Computed values

compound	symmetry	method	remark	result
Na2CdCl4	Pbam	r2SCAN	-	unit-cell volume 329.7 Å³; number of formula units Z 2
white tin (Sn)	-	r2SCAN	-	unit-cell volume 110.4 Å³; number of atoms in the cell 4
Ca2 Fe1 N2	C2/m	r2SCAN	not the ground state	unit cell volume 303.9 Å³; number of formula units Z 4; volume per atom 15.20 Å³
Co1 Ni5	Cmmm	EAM (force field)	-	volume of the unit cell 131.3 Å³; number of atoms in the cell 12; volume per atom 10.94 Å³